Calculated properties

According to r2SCAN meta-GGA, Rh3CaGe2 (space group Imma, no. 74) has a unit cell volume (24 atoms) of 406.1 Å³.
According to PET-OMat-S (machine-learned potential), InPd3AuNi (space group P-6m2, no. 187) has a unit cell volume (6 atoms) of 96.22 Å³.
At the GFN1-xTB (tight binding) level, SiC (space group P63/mmc) shows a unit cell volume of 61.91 Å³, a number of formula units Z of 2 and a volume per atom of 15.48 Å³.
According to DFT (PBEsol), Ni3P (space group R3, no. 146) has a unit cell volume (hexagonal axes, 48 atoms) of 512.6 Å³.